Within r2SCAN + SOC, GeAs2Te4 [R-3m, rhombohedral] (remark: The undoped crystal's own electrons and holes change the coefficient by 10 μV/K or more up to 10¹⁸ per cm³ at 300 K, up to 10¹⁹ at 600 K and up to 10²⁰ at 900 K, and the second set's often at heavier doping and lower temperature too. Those values, of which some even have their sign reversed, hang on the gap, and on giving electrons and holes the same relaxation time. r2SCAN usually makes a gap too narrow. HSE06 gives these bands a gap of 0.31 eV) is found to have a undoped Seebeck coefficient (c, 300 K) of 230 μV/K and a undoped Seebeck coefficient (c, 600 K) of 148 μV/K. HgSnSe [P3m1, trigonal] was studied in HSE06 + SOC, where its undoped Seebeck coefficient (a, 300 K) equals -1 μV/K, its undoped Seebeck coefficient (a, 600 K) equals 2 μV/K, its undoped Seebeck coefficient (a, 900 K) equals 2 μV/K, its undoped Seebeck coefficient (c, 300 K) equals -41 μV/K, its undoped Seebeck coefficient (c, 600 K) equals -72 μV/K and its undoped Seebeck coefficient (c, 900 K) equals -90 μV/K. ZnInAlSe4 [I-4, tetragonal] was studied in r2SCAN + SOC, where its undoped Seebeck coefficient (900 K) equals -666 μV/K. Within r2SCAN + SOC, 4H-Ge [P6_3/mmc, hexagonal] (remark: The undoped crystal's own electrons and holes change the coefficient by 10 μV/K or more up to 10¹⁸ per cm³ at 300 K, up to 10¹⁹ at 600 K and up to 10²⁰ at 900 K, and the second set's often at heavier doping and lower temperature too. Those values, of which some even have their sign reversed, hang on the gap, and on giving electrons and holes the same relaxation time. r2SCAN usually makes a gap too narrow) is found to have a undoped Seebeck coefficient (300 K) of -190 μV/K, a undoped Seebeck coefficient (600 K) of -180 μV/K and a undoped Seebeck coefficient (900 K) of -181 μV/K. Within HSE06 + SOC, K2Se3 [Cmc21] is found to have a undoped Seebeck coefficient (a, 900 K) of -813 μV/K, a undoped Seebeck coefficient (b, 900 K) of 186 μV/K and a undoped Seebeck coefficient (c, 900 K) of -597 μV/K. Within r2SCAN + SOC, Cu3NbSe2S2 [Cmm2, orthorhombic] is found to have a undoped Seebeck coefficient (900 K) of 86 μV/K. AsP3 [Cm, monoclinic] was studied in HSE06 + SOC, where its undoped Seebeck coefficient (best conducting, 300 K) equals 564 μV/K, its undoped Seebeck coefficient (best conducting, 600 K) equals 316 μV/K, its undoped Seebeck coefficient (best conducting, 900 K) equals 230 μV/K, its undoped Seebeck coefficient (second, 300 K) equals -964 μV/K, its undoped Seebeck coefficient (second, 600 K) equals -562 μV/K and its undoped Seebeck coefficient (second, 900 K) equals -429 μV/K. Within r2SCAN + SOC, Ba3Te2Se [Immm, orthorhombic] is found to have a undoped Seebeck coefficient (900 K) of -383 μV/K. Within r2SCAN + SOC, KCu2NbS4 [Ama2, orthorhombic] is found to have a undoped Seebeck coefficient (900 K) of 237 μV/K. AgBiSnS3 [P2_1/m, monoclinic] was studied in HSE06 + SOC, where its undoped Seebeck coefficient (best conducting, 600 K) equals 175 μV/K, its undoped Seebeck coefficient (best conducting, 900 K) equals 70 μV/K, its undoped Seebeck coefficient (second, 600 K) equals -284 μV/K, its undoped Seebeck coefficient (second, 900 K) equals -226 μV/K and its undoped Seebeck coefficient (third, 900 K) equals -81 μV/K. BaSrMgSb2 [Cmc2_1, orthorhombic] was studied in r2SCAN + SOC (remark: The undoped crystal's own electrons and holes change the coefficient by 10 μV/K or more up to 10¹⁸ per cm³ at 900 K, and the second set's often at heavier doping and lower temperature too. Those values hang on the gap, and on giving electrons and holes the same relaxation time. r2SCAN usually makes a gap too narrow. HSE06 gives these bands a gap of 0.86 eV), where its undoped Seebeck coefficient (a, 600 K) equals -459 μV/K, its undoped Seebeck coefficient (a, 900 K) equals -337 μV/K, its undoped Seebeck coefficient (b, 900 K) equals -60 μV/K, its undoped Seebeck coefficient (c, 600 K) equals 319 μV/K and its undoped Seebeck coefficient (c, 900 K) equals 202 μV/K. Within r2SCAN + SOC, Nb2Se9 [P-1, triclinic] (remark: The undoped crystal's own electrons and holes change the coefficient by 10 μV/K or more up to 10¹⁸ per cm³ at 600 K and up to 10¹⁹ at 900 K, and the second set's often at heavier doping and lower temperature too. Those values, of which some even have their sign reversed, hang on the gap, and on giving electrons and holes the same relaxation time. r2SCAN usually makes a gap too narrow. HSE06 gives these bands a gap of 1.48 eV) is found to have a undoped Seebeck coefficient (600 K) of -530 μV/K and a undoped Seebeck coefficient (900 K) of -396 μV/K.